Simulation summary

Within r²SCAN+rVV10, MgBeTe2 [I-42d] is found to have an enthalpy of formation of -0.71 eV per atom. cubic BAs [F-43m] (+2.4% biaxial strain in the (111) plane) was studied in GGA-PBEsol, where its m$_h$* (harmonic average over directions) equals 0.246 m_0, its ΔE vs. the undeformed cell equals 16.48 meV/atom and its mean in-plane stress σ$_∥$ (positive = tensile) equals 8.044 GPa.